Formula & Space group & Case & Method & Result \\
\hline
Sr$_3$YFe$_2$O$_9$ & #164 & - & r2SCAN+U & field gradient Vzz (Y) -3.76 ×10²¹ V/m²; field gradient's asymmetry (Y) 0.00; field gradient Vzz (Fe) 0.71 ×10²¹ V/m²; field gradient's asymmetry (Fe) 0.00 \\
Pt$_2$AuCrO$_6$ & #12 & - & r2SCAN+U & shear modulus 31 GPa; Young's modulus 85 GPa \\
CsNaAu & #139 & - & r2SCAN meta-GGA & plasma frequency 2.04 eV; rms Fermi velocity 4.15 ×10⁵ m/s; resistivity times mean free path 54.8 ×10⁻¹⁶ Ω m²; lowest plasma frequency 1.38 eV; highest plasma frequency 2.29 eV; resistivity times mean free path along best axis 45.1 ×10⁻¹⁶ Ω m² \\
Ge(TeO$_3$)$_2$ & #14 & substitutional Al on the Ge site & r2SCAN with HSE06 band edges & zero phonon line (electron capture at charge 0) 4.07 eV; relaxation energy (electron capture at charge 0) 1.24 eV; mean phonon energy (electron capture at charge 0) 63 meV; lower bound on the Huang Rhys factor (electron capture at charge 0) 19.5; classical barrier to nonradiative capture (electron capture at charge 0) 1.62 eV; emission peak if radiative (electron capture at charge 0) 2.83 eV \\